DFT results

1. Ga7N6Sb (R3m, rhombohedral): DFT-r2SCAN volume of the conventional unit cell (hexagonal axes, Z = 3) 573.9 Å³
2. Ta3Nb2Au (P4/mmm): DFT-PBEsol volume of the conventional unit cell 105.0 Å³, number of atoms in the cell 6, volume per atom 17.49 Å³
3. Rb2CsNbO4 (I-42m, tetragonal): PET-OMat-S+D3(BJ) (machine-learned potential) (remark: doubtful: it relaxed to a cell whose proportions differ from the given one's by over 8%) volume of the conventional unit cell (16 atoms) 399.0 Å³, volume per atom 24.94 Å³
4. CeB2C2 (P4/mbm): SevenNet-0 (machine-learned potential) volume of the conventional unit cell 108.1 Å³, number of formula units Z 2